2H-Ge was studied in r²SCAN, where its unit cell volume equals 91.43 Å³ and its number of atoms in the cell equals 4. BaSrCa4O6 (C2/m) was studied in GGA-PBEsol, where its volume of the unit cell (Z = 2) equals 365.5 Å³. Within r²SCAN+rVV10, CuPdCl4 (P21/c) is found to have a volume of the conventional unit cell of 254.3 Å³ and a number of formula units Z of 2. CuNb2Sb3 (P-4m2) was studied in PET-OMAD-S (machine-learned potential), where its conventional cell volume (Z = 1) equals 115.7 Å³. Within r²SCAN, ScIn3AlN5 (R3m) is found to have a cell volume V (hexagonal axes, 30 atoms) of 429.8 Å³. Within DFT-LDA, Nb5Mn3 (P4/mmm) is found to have a cell volume V of 115.8 Å³, a number of formula units Z of 1 and a volume per atom of 14.48 Å³. Li2Mg3Mn2N4 (Pmm2) was studied in r²SCAN, where its unit cell volume (11 atoms) equals 126.3 Å³. Within PET-OMat-S (machine-learned potential), LaPdGa (P-62m) is found to have a conventional cell volume of 199.4 Å³ and a number of atoms in the cell of 9. Pd6GeSi2 (P-6) was studied in PET-MAD-S 1.6 (machine-learned potential), where its cell volume (Z = 1) equals 129.8 Å³. TiIrGe (P-6m2) was studied in r²SCAN, where its volume of the conventional unit cell equals 44.89 Å³ and its number of atoms in the cell equals 3. CoO (R-3m) was studied in GGA-PBEsol, where its unit cell volume (hexagonal axes) equals 52.51 Å³, its number of atoms in the cell equals 6 and its volume per atom equals 8.751 Å³. PtAgSn2 (P-3m1) was studied in PET-OMat-S (machine-learned potential), where its volume of the unit cell (4 atoms) equals 90.63 Å³ and its volume per atom equals 22.66 Å³. Within r²SCAN, Mg2Fe3Ga (R-3m) is found to have a cell volume V (hexagonal axes) of 268.5 Å³, a number of formula units Z of 3 and a volume per atom of 14.91 Å³. Within r²SCAN+rVV10, Cs4Au2O (I-42m) is found to have a conventional cell volume of 530.3 Å³ and a number of formula units Z of 2. SnGeSeTe (Pmc21) was studied in optB86b-vdW, where its unit cell volume equals 221.6 Å³ and its number of formula units Z equals 2. MnCu15Au4 (P4/mmm) was studied in r²SCAN, where its unit cell volume (Z = 1) equals 257.6 Å³ and its volume per atom equals 12.88 Å³. AlCl3 (R-3c) was studied in PET-OMAD-S (machine-learned potential), where its conventional cell volume (hexagonal axes, 24 atoms) equals 480.5 Å³ and its volume per atom equals 20.02 Å³. Within MACE-MPA-0 (machine-learned potential), CrTi2HfC4 (Cm) is found to have a volume of the conventional unit cell (Z = 2) of 163.8 Å³. Within GGA-PBE, SiTa (I-4m2) is found to have a conventional cell volume (4 atoms) of 67.72 Å³ and a volume per atom of 16.93 Å³. MoSi2-type TaNi2 was studied in GGA-PBE, where its cell volume V equals 79.66 Å³ and its number of atoms in the cell equals 6. Within r²SCAN, half-Heusler LiMgP (F-43m) is found to have a volume of the conventional unit cell of 214.8 Å³ and a number of formula units Z of 4. Within r²SCAN, La2CoGa6 (Fm-3m) is found to have a unit-cell volume of 700.9 Å³ and a number of formula units Z of 4. Within r²SCAN+rVV10, Nb4HTe2 (P-4m2) is found to have a unit cell volume of 132.5 Å³ and a number of formula units Z of 1. Within r²SCAN+rVV10, Ta7Mo2In (P4/nmm) is found to have a unit cell volume (Z = 2) of 357.4 Å³.